Q: What does PBEsol give for monoclinic Ge5Si (space group P21, #4)?
A: The conventional cell volume (Z = 2) is 238.5 Å³.